DFT results

HSE06 predicts that Mn3BeSe4 [P-43m, cubic] (remark: not the ground state) has a net moment of 15.00 μB/formula unit.
MS2 predicts that FeCo2Ni [P4/mmm, tetragonal] has a net moment of 6.58 μB/formula unit.
r2SCAN predicts that Cs24Pr8GaSb15O48 [P3m1, trigonal] (remark: 4f moments left out) has a net moment of 0.00 μB/formula unit.
PBE gives Mn4O3S [I222, orthorhombic] a net moment of 0.00 μB/formula unit.
r2SCAN+rVV10 predicts that Cs10Rb2TiPb5Sn3S4 [P-1, triclinic] has a net moment of 0.00 μB/formula unit.
PBEsol predicts that GdCd4O(BO3)3 [Cm] has a net moment of 7.00 μB/formula unit.
PBEsol gives Ruddlesden–Popper Sr3Ti2O7 [I4/mmm] a net moment of 0.00 μB/formula unit.
r2SCAN predicts that Pb3SeS2 [I4/mmm] has a net moment of 0.00 μB/formula unit.
r2SCAN predicts that BeSnP2 [I-42d, tetragonal] has a net moment of 0.00 μB/formula unit.
r2SCAN predicts that TiVC2 [P63/mmc] has a net moment of 0.62 μB/formula unit.
r2SCAN gives Cs2PtF6 [Fm-3m, cubic] a net moment of 0.00 μB/formula unit.
WC gives ScMnRh2 [P4/mmm, tetragonal] a net moment of 4.27 μB/formula unit.
PBEsol predicts that NiGaF6 [R-3, rhombohedral] (remark: other calculations of this phase find no net moment) has a net moment of 1.00 μB/formula unit.
PBE0 gives millerite (NiS) [R3m, rhombohedral] (remark: in its own antiferromagnetic order) a net moment of 0.00 μB/formula unit.
r2SCAN+rVV10 gives FeWSi2 [Amm2, orthorhombic] (remark: another spin order may be lower) a net moment of 1.34 μB/formula unit.
PBEsol predicts that TaVC [P3m1, trigonal] has a net moment of 0.00 μB/formula unit.